Calculated properties

SrPdGa3 in I4mm
functional: r2SCAN+rVV10
cell volume V (Z = 2): 201.3 Å³

NdI2Br in C2/m
functional: r2SCAN+rVV10
unit cell volume: 696.3 Å³
number of atoms in the cell: 16

Ge4Sn in R3m
functional: r2SCAN meta-GGA
conventional cell volume (hexagonal axes): 757.8 Å³
number of formula units Z: 6
volume per atom: 25.26 Å³

PbBiO2I in P4/nmm
functional: HSE06 hybrid DFT
cell volume V: 250.1 Å³
number of atoms in the cell: 10
volume per atom: 25.01 Å³

Pb6HgSTe6 in R3m
functional: PET-OMAD-S (machine-learned potential)
unit-cell volume (hexagonal axes, Z = 3): 1316 Å³

HfPtNi4 in F-43m
functional: SevenNet-0 (machine-learned potential)
unit-cell volume (Z = 4): 307.9 Å³

HfZr2 in P-62m
functional: PET-OMat-S (machine-learned potential)
volume of the unit cell: 138.4 Å³
number of formula units Z: 2

Rb2TeS4 in C2/m
functional: r2SCAN+rVV10
cell volume V: 403.2 Å³
number of atoms in the cell: 14
volume per atom: 28.80 Å³